ensemble Monte Carlo (on r²SCAN's valleys corrected by HSE06) gives ordered Mg0.5Zn0.5O (space group Pna21) (bands: hse06, direction: fastest, kelvin: 300, field: 300, length: 50) a drift velocity of electrons in an electric field of 300 kV/cm of 2.01 10⁷ cm/s, an average energy per electron in an electric field of 300 kV/cm of 0.159 eV, an electron v_avg from x = 0 to 50 nm under an applied field of 300 kV/cm of 1.89 10⁷ cm/s and a Monte Carlo electron mobility along the field of 330 cm2/V·s.